Computed values

| Crystal | Space group | Theory | Theoretical VBM–CBM gap [eV] |
|---|---|---|---|
| NaAlSiS4 | I222 | an optimally tuned hybrid | 5.6 |
| NaYO2 (sodium yttrium oxide) | No. 166 | DFT (PBEsol) | 4.4 |